DFT results

crystal  space group  theory  result
Ca1 I6 Mn2  P-31m  HSE06  maximum absolute local magnetic moment on Mn (atomic-sphere integration) 4.64 μ_B
Br6 Ce1 Cs2 Li1  Fm-3m  HSE06  maximum absolute local magnetic moment on Ce (atomic-sphere integration) 0.99 μ_B